Computed values

AlGa5N3As3 (P3m1, no. 156) by PBEsol -> cell volume per atom 16.4 Å3/atom
BiIn5Se (P6/mmm, no. 191) by r²SCAN+rVV10 -> cell volume per atom 27.8 Å3/atom
MgPd6As2 (C2/m) by r2SCAN -> cell volume per atom 15.4 Å3/atom
NpUBa2S6 (P21/c, no. 14) by r²SCAN+rVV10 -> cell volume per atom 27.9 Å3/atom
Ta2Zn4O9 (Pbcn, no. 60) by r2SCAN -> cell volume per atom 11.0 Å3/atom
Pt3RhSb8 (R-3, no. 148) by r2SCAN -> cell volume per atom 22.7 Å3/atom
ε-InSe (P-6m2), +2.4% uniaxial strain along [0001] by HSE06+D3 -> cell volume per atom 30.7 Å3/atom
La2PdPtSn4 (Pm) by r2SCAN -> cell volume per atom 25.3 Å3/atom